Simulation summary

With r²SCAN+rVV10 with HSE06 band edges, we obtain for H vacancy in C17H15CdNO6 (C2/c) (site 8f at 0.14 0.41 0.91) a zero phonon line (electron capture at charge +1) of 2.67 eV. With r²SCAN with HSE06 band edges, we obtain for N_{O} in Y3CuO6 (P-1) (2i position, fractional coordinates 0.15, 0.29, 0.39) a zero phonon line (hole capture at charge -1) of 2.01 eV, a relaxation energy (hole capture at charge -1) of 0.65 eV, a mean phonon energy (hole capture at charge -1) of 42 meV, a lower bound on the Huang Rhys factor (hole capture at charge -1) of 15.4, a classical barrier to nonradiative capture (hole capture at charge -1) of 0.72 eV and an emission peak if radiative (hole capture at charge -1) of 1.37 eV.